compound	functional	energy relative to the Fmm2 structure [meV/atom]
1T-S$_2$Ta	RPA@r2SCAN	24.01